1. RuMoNb6 (Pm-3): r2SCAN mean Bader charge (Nb) 0.47 e, mean Bader charge (Mo) -1.04 e, mean Bader charge (Ru) -1.75 e